Crystal & Symmetry & Method & CBM effective mass [m₀] \\
\hline
Ca$_4$Te$_3$O & Pm-3m & DFT (r2SCAN) & 0.37 \\